First-principles data

Formula & Space group & Method & Result \\
\hline
Ir₂SrBa & Pmc2₁ & BEEF-vdW & unit-cell volume 241.4 Å³; number of formula units Z 2; volume per atom 30.18 Å³ \\
CuGeO₂ & P4/nmm & DFT (LDA) & unit-cell volume 100.1 Å³; number of formula units Z 2; volume per atom 12.51 Å³ \\
InAu₈ & I4/mmm & HISS & unit-cell volume (Z = 2) 321.0 Å³; volume per atom 17.84 Å³ \\
MnSbO₃ & R3m & DFT-PBEsol & unit-cell volume (hexagonal axes) 187.5 Å³; number of formula units Z 3; volume per atom 12.50 Å³ \\
Ga2Al2As3Bi & R3m & PET-OMAD-S (machine-learned potential) & unit-cell volume (hexagonal axes) 594.0 Å³; number of formula units Z 3; volume per atom 24.75 Å³ \\
α-quartz SiO₂ & - & BKS (force field) & unit-cell volume (Z = 3) 114.5 Å³; volume per atom 12.72 Å³ \\
ZrScTlSe₅ & Cmcm & r2SCAN+rVV10 & unit-cell volume 806.7 Å³; number of formula units Z 4 \\
TaMn2Ga & P4/mmm & PET-OMat-S (machine-learned potential) & unit-cell volume (Z = 1) 54.44 Å³ \\